| crystal | space group | functional | result |
|---|---|---|---|
| YAgAuZn | F-43m | DFT (r2SCAN) | orbital-resolved DOS at EF for Y 4d (eV⁻¹ per Y atom) 1.52; orbital-resolved DOS at EF for Ag 4d (eV⁻¹ per Ag atom) 0.053; orbital-resolved DOS at EF for Au 5d (eV⁻¹ per Au atom) 0.097; orbital-resolved DOS at EF for Zn 3d (eV⁻¹ per Zn atom) 0.011 |
| Hf5Ni2Pt | Ibam | DFT (r2SCAN) | orbital-resolved DOS at EF for Hf 5d (eV⁻¹ per Hf atom) 1.05; orbital-resolved DOS at EF for Ni 3d (eV⁻¹ per Ni atom) 0.53; orbital-resolved DOS at EF for Pt 5d (eV⁻¹ per Pt atom) 0.24 |
| ZrRuRhZn | Pmmm | DFT (r2SCAN) | orbital-resolved DOS at EF for Zr 4d (eV⁻¹ per Zr atom) 0.44; orbital-resolved DOS at EF for Ru 4d (eV⁻¹ per Ru atom) 0.76; orbital-resolved DOS at EF for Rh 4d (eV⁻¹ per Rh atom) 0.31; orbital-resolved DOS at EF for Zn 3d (eV⁻¹ per Zn atom) 0.018 |
| PuSn2I6 | C2/m | r2SCAN+rVV10 | orbital-resolved DOS at EF for Pu 6d (eV⁻¹ per Pu atom) 0.022; orbital-resolved DOS at EF for Pu 5f (eV⁻¹ per Pu atom) 1.10; orbital-resolved DOS at EF for Sn 5s (eV⁻¹ per Sn atom) 0.00; orbital-resolved DOS at EF for Sn 5p (eV⁻¹ per Sn atom) 0.028; orbital-resolved DOS at EF for I 5p (eV⁻¹ per I atom) 0.005 |
| Ti3Al2O | P4132 | DFT (r2SCAN) | orbital-resolved DOS at EF for Ti 3d (eV⁻¹ per Ti atom) 0.61; orbital-resolved DOS at EF for Al 3p (eV⁻¹ per Al atom) 0.095; orbital-resolved DOS at EF for O 2p (eV⁻¹ per O atom) 0.047 |
| Sc2VC2 | C2/c | DFT (r2SCAN) | orbital-resolved DOS at EF for Sc 3d (eV⁻¹ per Sc atom) 0.56; orbital-resolved DOS at EF for V 3d (eV⁻¹ per V atom) 0.74; orbital-resolved DOS at EF for C 2p (eV⁻¹ per C atom) 0.079 |
| Pd4Pt7Cu | P-3m1 | DFT (r2SCAN) | orbital-resolved DOS at EF for Pd 4d (eV⁻¹ per Pd atom) 1.76; orbital-resolved DOS at EF for Pt 5d (eV⁻¹ per Pt atom) 1.53; orbital-resolved DOS at EF for Cu 3d (eV⁻¹ per Cu atom) 0.44 |
| Hf3Zr3Al2 | R32 | DFT (r2SCAN) | orbital-resolved DOS at EF for Hf 5d (eV⁻¹ per Hf atom) 0.96; orbital-resolved DOS at EF for Zr 4d (eV⁻¹ per Zr atom) 1.02; orbital-resolved DOS at EF for Al 3p (eV⁻¹ per Al atom) 0.28 |
| Sc5Si2S2 | Cmce | DFT (r2SCAN) | orbital-resolved DOS at EF for Sc 3d (eV⁻¹ per Sc atom) 1.02; orbital-resolved DOS at EF for Si 3p (eV⁻¹ per Si atom) 0.096; orbital-resolved DOS at EF for S 3p (eV⁻¹ per S atom) 0.040 |
| Pt7Zn3 | C2/m | DFT (r2SCAN) | orbital-resolved DOS at EF for Pt 5d (eV⁻¹ per Pt atom) 0.75; orbital-resolved DOS at EF for Zn 3d (eV⁻¹ per Zn atom) 0.010 |
| Gd3Ni13B2 | P6/mmm | DFT (r2SCAN) | orbital-resolved DOS at EF for Gd 5d (eV⁻¹ per Gd atom) 0.28; orbital-resolved DOS at EF for Gd 4f (eV⁻¹ per Gd atom) 0.016; orbital-resolved DOS at EF for Ni 3d (eV⁻¹ per Ni atom) 0.54; orbital-resolved DOS at EF for B 2p (eV⁻¹ per B atom) 0.19 |
| ZrRu4Sn3 | I4/mmm | DFT (r2SCAN) | orbital-resolved DOS at EF for Zr 4d (eV⁻¹ per Zr atom) 0.11; orbital-resolved DOS at EF for Ru 4d (eV⁻¹ per Ru atom) 0.35; orbital-resolved DOS at EF for Sn 5s (eV⁻¹ per Sn atom) 0.033; orbital-resolved DOS at EF for Sn 5p (eV⁻¹ per Sn atom) 0.050 |
| HoNiAl2 | Cmcm | DFT (r2SCAN) | orbital-resolved DOS at EF for Ho 5d (eV⁻¹ per Ho atom) 0.60; orbital-resolved DOS at EF for Ni 3d (eV⁻¹ per Ni atom) 0.25; orbital-resolved DOS at EF for Al 3p (eV⁻¹ per Al atom) 0.27 |
| YNi2Te3 | P21/m | DFT (r2SCAN) | orbital-resolved DOS at EF for Y 4d (eV⁻¹ per Y atom) 0.46; orbital-resolved DOS at EF for Ni 3d (eV⁻¹ per Ni atom) 1.05; orbital-resolved DOS at EF for Te 5s (eV⁻¹ per Te atom) 0.017; orbital-resolved DOS at EF for Te 5p (eV⁻¹ per Te atom) 0.60 |
| Fe5NiRh2 | I4/mmm | DFT (r2SCAN) | orbital-resolved DOS at EF for Fe 3d (eV⁻¹ per Fe atom) 0.62; orbital-resolved DOS at EF for Ni 3d (eV⁻¹ per Ni atom) 1.05; orbital-resolved DOS at EF for Rh 4d (eV⁻¹ per Rh atom) 0.20 |
| SnVO2 | C2/m | r2SCAN+U | orbital-resolved DOS at EF for Sn 5s (eV⁻¹ per Sn atom) 0.12; orbital-resolved DOS at EF for Sn 5p (eV⁻¹ per Sn atom) 0.20; orbital-resolved DOS at EF for V 3d (eV⁻¹ per V atom) 0.079; orbital-resolved DOS at EF for O 2p (eV⁻¹ per O atom) 0.031 |